Simulation summary

## orthorhombic HfTaGa [Fmmm]
DFT (r2SCAN) results
interband ε2 (3 eV): 16
interband ε2 (5 eV): 8.2